Compound	Space group	System	Functional	Remark	Result
TaN	P-62m	-	r²SCAN	without LO-TO splitting	ω_max(Γ) 697 cm⁻¹
YFe2GeP	I4mm	neutral Ge-on-P antisite, 25-atom cell	HSE	doubtful: the average over energy may be far from the value at the Fermi level itself, and can even change the other way	density of states within about 0.4 eV of the Fermi energy 0.389 states/eV per atom
majindeite (Mg2Mo3O8)	-	-	r²SCAN+U	-	εs 11.3
ordered Ga0.5Al0.5N	Pmn2_1	-	r²SCAN	-	lattice constant a 3.145 Å; unit-cell parameter b 5.449 Å; lattice parameter c 5.090 Å; mass per unit volume 4.748 g/cm^3; mean nearest-neighbour (NN) spacing 1.899 Å; smallest first-neighbour distance of gallium 1.939 Å
Ba2AgAu3Ge4	P-4m2	-	r²SCAN	-	average volume per atom 22.8 Å3/atom
Ca1 Sr8	I4/mmm	-	r²SCAN	-	average volume per atom 55.4 Å3/atom
Rb5 Se3	I4/m	-	r²SCAN+SOC	-	valence-band spin-splitting energy 0.00 meV; linear spin-splitting coefficient for holes 0.00 eV Å; conduction-band spin splitting 0.00 meV; spin-splitting coefficient α for conduction electrons 0.00 eV Å
Ag2 Al1 S4 Sb1	P1	-	r²SCAN	signs depend on the cell's orientation	optical-phonon contribution to the Pockels tensor element r52 -3.58 pm/V; optical-phonon contribution to the Pockels tensor element r63 -2.98 pm/V; optical-phonon contribution to the Pockels tensor element r11 -2.64 pm/V; optical-phonon contribution to the Pockels tensor element r62 -3.84 pm/V; optical-phonon contribution to the Pockels tensor element r53 -4.25 pm/V; optical-phonon contribution to the Pockels tensor element r23 -3.04 pm/V
Ni2 Y3	R-3	-	r²SCAN	-	imaginary dielectric function ε2 (interband only) at 0.5 eV 78; imaginary dielectric function ε2 (interband only) at 0.75 eV 50; imaginary dielectric function ε2 (interband only) at 1 eV 40; imaginary dielectric function ε2 (interband only) at 1.25 eV 29; imaginary dielectric function ε2 (interband only) at 1.5 eV 27; imaginary dielectric function ε2 (interband only) at 2 eV 20
B1 Be2 F2 H4 N1 O3	R3	mobile electrons	r²SCAN+SOC	-	S at carrier concentration 1e+18 cm⁻³ and T = 600 K -512 uV/K; S at carrier concentration 1e+19 cm⁻³ and T = 600 K -316 uV/K; S at carrier concentration 1e+20 cm⁻³ and T = 600 K -138 uV/K
Cu1 O2 Pd1	Pmna	-	r²SCAN+U	-	total magnetic moment per atom 0.00 μB/atom
O8 Ru3 Sr2	C2/m	-	r²SCAN	-	average Sr vibrational frequency ωav 142 cm⁻¹; average Ru vibrational frequency ωav 242 cm⁻¹; average O vibrational frequency ωav 425 cm⁻¹
SrCaSe2	P4/nmm	interstitial H	r²SCAN+rVV10 with HSE06 band edges	-	(+/-) defect level above the top of the valence band 1.62 eV; (+/-) defect level below the bottom of the conduction band 1.38 eV
a-Se-As (24 at.% As, balance Se)	-	-	r²SCAN+rVV10	a learned potential made the glass	mass density ρm 4.328 g/cm^3; modulus of elasticity 12.688 GPa; mean coordination number ⟨r⟩ 2.233; mean bond length ⟨d⟩ 2.403 Å; energy of formation from the elements 0.017 eV per atom
Ga2 Ir1 La1 Rh1	P4/nmm	-	r²SCAN	-	C11 185 GPa; C12 105 GPa; C13 114 GPa; C33 191 GPa; C44 31.4 GPa; C66 32.8 GPa
CdAlSbTe	R3m	-	r²SCAN	-	e-ph coupling parameter for 0.1 doped holes per atom using the r²SCAN functional 0.34; Allen–Dynes log-average phonon frequency (0.1 holes/atom, r2SCAN) 9.6 meV; r2SCAN-based critical temperature for superconductivity in anisotropic theory under p-type doping of 0.1 holes per atom 0.1 K; SC transition temperature (r2SCAN, hole-doped, 0.1 h⁺/atom) 0.1 K
Cu2 Ga1 O4 Ru1	P-3m1	-	HSE	-	maximum absolute local magnetic moment on Ru (atomic-sphere integration) 0.68 Bohr magnetons
Bi3 In2 Sr2	C2/m	-	r²SCAN+rVV10	-	Drude plasma energy ħΩ_p 1.54 eV; rms electron group velocity at EF 4.09 ×10⁵ m/s; ρλ 92.5 ×10⁻¹⁶ Ω m²; ħω_p,min 0.88 eV; maximum Drude plasma frequency 1.98 eV; ρλ along the most favorable axis 63.2 ×10⁻¹⁶ Ω m²
Ag3Cu3P2S8	P1	Cl on S's site, site 1a at 0.4 0.5 0.78	r²SCAN with HSE06 band edges	-	no. of unpaired electrons for defect charge +1 0.00; no. of unpaired electrons for defect charge 0 1; no. of unpaired electrons for defect charge -1 0.00
Sr2SmSbO6	P21/c	-	r²SCAN	-	bulk modulus B 141 GPa
C15H13ClN2OS	P-1	-	r²SCAN+rVV10	-	magnitude of the S quadrupole coupling constant 33.5 MHz; highest pure quadrupole resonance frequency of sulfur 18.0 MHz; EFG Vzz (Cl) 34.7 ×10²¹ V/m²; ηQ(Cl) 0.11; magnitude of the Cl quadrupole coupling constant 68.5 MHz; highest pure quadrupole resonance frequency of chlorine 34.3 MHz
BaScTe2F	P4/mmm	-	r²SCAN+SOC	-	valence-band spin-splitting energy 0.00 meV; linear spin-splitting coefficient for holes 0.00 eV Å; conduction-band spin splitting 0.00 meV; spin-splitting coefficient α for conduction electrons 0.00 eV Å
K4 O3 Sn1	Pbca	-	r²SCAN	-	formation energy relative to the convex hull 0.0 meV/atom; cohesive energy of the solid 3.38 eV per atom; mass per unit volume 3.13 g/cm^3; spin-orbit-corrected formation energy per atom -1.478 eV per atom
Pm-3m ScPd3(111) on R-3c TeO3(0001)	-	-	r²SCAN+rVV10	-	shortest interatomic distance across the interface 1.96 Å; interface dipole Δ -3.80 eV
FeB-type HfB	-	-	r²SCAN	without LO-TO splitting	ω_max(Γ) 644 cm⁻¹
Ba1 F6 Ru1	R-3m	-	r²SCAN	-	formation energy relative to the convex hull 0.0 meV/atom; cohesive energy of the solid 4.62 eV per atom; mass per unit volume 5.01 g/cm^3
Br2 O4 Pb1 Sn2 Te1	Amm2	-	HSE	-	mean separation ⟨d⟩ between tin and its 4 closest neighbors 2.361 Å
Ba3 O9 Ra1 Sr1	I4mm	-	HSE	-	calculated Eg (direct) 3.38 eV
ScCm(BO3)2	R-3	-	r²SCAN	-	mh* (ab plane) 1.6 mₑ; c-axis hole effective mass 3.4 mₑ
warwickite-type MgGaO(BO3)	-	gap: HSE06, wavelength: 589, thickness: 500	r²SCAN with independent particles and HSE06's gap, at long wavelengths	-	static refractive index in the independent-particle approximation 1.73; Δn(ω→0) in the IPA 0.043
Cu1 La1 Mg2	Cmcm	-	r²SCAN	-	Drude plasma energy ħΩ_p 3.39 eV; rms electron group velocity at EF 4.47 ×10⁵ m/s; ρλ 20.0 ×10⁻¹⁶ Ω m²; ħω_p,min 3.10 eV; maximum Drude plasma frequency 3.70 eV; ρλ along the most favorable axis 17.3 ×10⁻¹⁶ Ω m²
Ba1 Ni2 P2 Sr1	P-3m1	-	r²SCAN	-	average spin moment per Ni atom including induced moments 0.12 Bohr magnetons